| Compound | Space group | System | Method | Result |
|---|---|---|---|---|
| NiTiP8 | P-31c | wavelength: 633, thickness: 10 | DFT-PBEsol | average 400–700 nm optical absorption per particle volume for a small spherical nanoparticle in water 11.8 μm² per μm³; average 700–1350 nm optical absorption per particle volume for a small spherical nanoparticle in water 5.1 μm² per μm³; avg. imaginary dielectric constant from band-to-band transitions (800–2500 nm) 49.9 |
| AgSnSb3Te3 | R3m | wavelength: 633, thickness: 10 | DFT (r2SCAN) | average 400–700 nm optical absorption per particle volume for a small spherical nanoparticle in water 5.9 μm² per μm³; average 700–1350 nm optical absorption per particle volume for a small spherical nanoparticle in water 1.7 μm² per μm³; avg. imaginary dielectric constant from band-to-band transitions (800–2500 nm) 110.8 |
| Cu3LiS8 | P-4 | - | DFT (r2SCAN) | average 400–700 nm optical absorption per particle volume for a small spherical nanoparticle in water 18.3 μm² per μm³ |